DFT results

crystal	space group	method	result
YAuTe$_{2}$	R$\bar{3}$m, #166	WC	unit cell volume (hexagonal axes, 12 atoms) 431.9 Å³; volume per atom 35.99 Å³
BiSbSTe$_{2}$	Cm, #8	MACE-MPA-0+D3(BJ) (machine-learned potential)	unit cell volume (10 atoms) 300.6 Å³
MgCd2ZnSe4	R3m	r2SCAN meta-GGA	unit cell volume (hexagonal axes) 639.4 Å³; number of atoms in the cell 24
CaMg2AgSi	I4mm	optPBE-vdW	unit cell volume 224.7 Å³; number of atoms in the cell 10